Calculated properties

crystal, space group, theory, result
BaAg2PbF8, "I-4, #82", r2SCAN, electric field gradient Vzz at Ba -1.52 ×10²¹ V/m²; EFG asymmetry (Ba) 0.00; magnitude of e²qQ/h at the Ba site 8.67 MHz; frequency of the uppermost Ba NQR line 4.33 MHz; electric field gradient Vzz at Pb -6.11 ×10²¹ V/m²; EFG asymmetry (Pb) 0.00
BiTaF8, P21/m, r²SCAN+rVV10, electric field gradient Vzz at Bi 32.3 ×10²¹ V/m²; EFG asymmetry (Bi) 0.01; magnitude of e²qQ/h at the Bi site 329 MHz; frequency of the uppermost Bi NQR line 54.9 MHz; electric field gradient Vzz at Ta -3.25 ×10²¹ V/m²; EFG asymmetry (Ta) 0.79
Ta4Ge2C, "Pbam, #55", r2SCAN, electric field gradient Vzz at Ge -9.05 ×10²¹ V/m²; EFG asymmetry (Ge) 0.34; magnitude of e²qQ/h at the Ge site 42.9 MHz; frequency of the uppermost Ge NQR line 7.09 MHz; electric field gradient Vzz at C -0.32 ×10²¹ V/m²; EFG asymmetry (C) 0.31
Zr2Zn2InAl, "P-6m2, #187", r2SCAN, electric field gradient Vzz at Zr -11.8 ×10²¹ V/m²; EFG asymmetry (Zr) 0.00; magnitude of e²qQ/h at the Zr site 50.1 MHz; frequency of the uppermost Zr NQR line 15.0 MHz; electric field gradient Vzz at In 8.81 ×10²¹ V/m²; EFG asymmetry (In) 0.00
β-cobalt oxyhydroxide, -, r²SCAN+U, electric field gradient Vzz at Co -0.085 ×10²¹ V/m²; EFG asymmetry (Co) 0.00; magnitude of e²qQ/h at the Co site 0.860 MHz; frequency of the uppermost Co NQR line 0.184 MHz; electric field gradient Vzz at O 1.11 ×10²¹ V/m²; EFG asymmetry (O) 0.00
C8H10Cd2N4O10S, "P-1, #2", r²SCAN+rVV10, electric field gradient Vzz at S -0.66 ×10²¹ V/m²; EFG asymmetry (S) 0.49; magnitude of e²qQ/h at the S site 1.10 MHz; frequency of the uppermost S NQR line 0.573 MHz
Li2AgAsI6, R3, r²SCAN+rVV10, electric field gradient Vzz at Ag -0.194 ×10²¹ V/m²; EFG asymmetry (Ag) 0.00; electric field gradient Vzz at As 0.56 ×10²¹ V/m²; EFG asymmetry (As) 0.00; magnitude of e²qQ/h at the As site 4.23 MHz; frequency of the uppermost As NQR line 2.12 MHz
SrGeTeO6, P312, r2SCAN, electric field gradient Vzz at Sr -5.89 ×10²¹ V/m²; EFG asymmetry (Sr) 0.00; magnitude of e²qQ/h at the Sr site 43.5 MHz; frequency of the uppermost Sr NQR line 7.24 MHz; electric field gradient Vzz at Ge 1.16 ×10²¹ V/m²; EFG asymmetry (Ge) 0.00
calciborite (calcium metaborate), -, r2SCAN, electric field gradient Vzz at Ca -2.04 ×10²¹ V/m²; EFG asymmetry (Ca) 0.23; magnitude of e²qQ/h at the Ca site 2.01 MHz; frequency of the uppermost Ca NQR line 0.429 MHz
SrCuAlSi2, I-4m2, r2SCAN, electric field gradient Vzz at Sr 1.79 ×10²¹ V/m²; EFG asymmetry (Sr) 0.00; magnitude of e²qQ/h at the Sr site 13.2 MHz; frequency of the uppermost Sr NQR line 2.20 MHz; electric field gradient Vzz at Cu -1.89 ×10²¹ V/m²; EFG asymmetry (Cu) 0.00
InRhTeO6, P-31c, r2SCAN, electric field gradient Vzz at Te 4.92 ×10²¹ V/m²; EFG asymmetry (Te) 0.00; electric field gradient Vzz at O -13.3 ×10²¹ V/m²; EFG asymmetry (O) 0.44; magnitude of e²qQ/h at the O site 8.23 MHz; frequency of the uppermost O NQR line 2.38 MHz
HfZrTiNi2Pd2As4, "Pm, #6", r2SCAN, electric field gradient Vzz at Hf -7.34 ×10²¹ V/m²; EFG asymmetry (Hf) 0.09; magnitude of e²qQ/h at the Hf site 598 MHz; frequency of the uppermost Hf NQR line 128 MHz; electric field gradient Vzz at Zr 4.83 ×10²¹ V/m²; EFG asymmetry (Zr) 0.69
GaV2O6, "P42nm, #102", r²SCAN+U, electric field gradient Vzz at Ga -0.92 ×10²¹ V/m²; EFG asymmetry (Ga) 0.55; magnitude of e²qQ/h at the Ga site 3.81 MHz; frequency of the uppermost Ga NQR line 2.00 MHz
MnInCr4S8, F-43m, r2SCAN, electric field gradient Vzz at Mn 0.00 ×10²¹ V/m²; electric field gradient Vzz at In 0.00 ×10²¹ V/m²; electric field gradient Vzz at Cr -0.87 ×10²¹ V/m²; EFG asymmetry (Cr) 0.00; magnitude of e²qQ/h at the Cr site 3.16 MHz; frequency of the uppermost Cr NQR line 1.58 MHz
FrLiCdPo2, "I-4m2, #119", r²SCAN+rVV10, electric field gradient Vzz at Fr -3.97 ×10²¹ V/m²; EFG asymmetry (Fr) 0.00; electric field gradient Vzz at Li -0.023 ×10²¹ V/m²; EFG asymmetry (Li) 0.00; magnitude of e²qQ/h at the Li site 0.023 MHz; frequency of the uppermost Li NQR line 0.011 MHz
Lu2NBr3, C2/m, r²SCAN+rVV10, electric field gradient Vzz at N 1.95 ×10²¹ V/m²; EFG asymmetry (N) 0.35; magnitude of e²qQ/h at the N site 0.963 MHz; frequency of the uppermost N NQR line 0.808 MHz